First-principles data

MgCaO2 (space group Pmmn); rigid-ion Morse (force field); cell volume: 93.13 Å³; number of formula units Z: 2
cubic CsTlCl3 (space group Fm-3m, cubic); LDA; cell volume (40 atoms): 1264 Å³